cubic lanthanum scandate; GGA-PBEsol; volume of the conventional unit cell 64.94 Å³; number of atoms in the cell 5
Cu2NiO4 (space group C2/m, No. 12); r²SCAN+U; unit cell volume 303.8 Å³; number of formula units Z 4; volume per atom 10.85 Å³
TaNbMo10 (space group C2/m); HSE12s; conventional cell volume 376.6 Å³; number of formula units Z 2; volume per atom 15.69 Å³
zincblende lutetium nitride; r²SCANh; unit cell volume 134.9 Å³; number of formula units Z 4
LaAuGa (space group C2/m, No. 12); r²SCAN; cell volume V 282.4 Å³; number of atoms in the cell 12
NaMg4 (space group Pbcm, No. 57); r²SCAN; conventional cell volume 2047 Å³; number of formula units Z 16
W3Pb (space group Pm-3n, No. 223); SCAN; volume of the unit cell 134.3 Å³; number of atoms in the cell 8
Nd2Ni2In (space group P4/mbm, No. 127); r²SCAN; conventional cell volume (Z = 2) 215.0 Å³
MgC2 (space group I4/mmm); GGA-PBE; unit cell volume (6 atoms) 78.38 Å³; volume per atom 13.06 Å³
IrRu4Ni3 (space group P2/m); PET-OMat-S (machine-learned potential); cell volume 103.6 Å³; number of atoms in the cell 8; volume per atom 12.95 Å³
h-magnesium oxide; r²SCAN; unit cell volume (Z = 2) 44.00 Å³
SnZn4O5 (space group I-4, No. 82); SevenNet-l3i5 (machine-learned potential); unit cell volume 274.2 Å³; number of formula units Z 2
Nb4CN3 (space group Cmmm, No. 65); GGA-PBE; unit-cell volume 177.0 Å³; number of atoms in the cell 16; volume per atom 11.06 Å³
Hf2PdZn2 (space group I4/mmm, No. 139); GGA-PBEsol; conventional cell volume 166.0 Å³; number of atoms in the cell 10
selenium (space group C2, No. 5); LDA (remark: doubtful: it relaxed to a cell whose proportions differ from the given one's by over 8%); conventional cell volume 138.4 Å³; number of atoms in the cell 6
KLi6AsSe2 (space group P4/nmm); r²SCAN; conventional cell volume 367.6 Å³; number of formula units Z 2; volume per atom 18.38 Å³